Calculated properties

Formula	Symmetry	Case	Method	Result
Pb2CdSeTe2	C2/m	(110) surface, 4.2 Å film	HSE06	average distance from each atom to its closest neighbor 2.744 Å; separation of the film's two opposite outermost atomic planes 2.483 Å; minimum distance between any two atoms 2.664 Å
orthorhombic CrAg2	Cmcm, No. 63	on the lattice of CrPt2	r2SCAN	average distance from each atom to its closest neighbor 2.728 Å; mean distance d_avg of the 12 nearest atoms from the Ag site 2.763 Å